DFT results

Formula & Symmetry & System & Method & Result \\
\hline
Pt₈Pb (0001) & R3̄m & - & r²SCAN & work function 4.47 eV \\
Cd3Te2Se & Cc & electrons & r2SCAN + SOC & Seebeck coefficient at 900 K (doping 1e+18 per cm³) -341 μV/K; Seebeck coefficient at 900 K (doping 1e+19 per cm³) -165 μV/K \\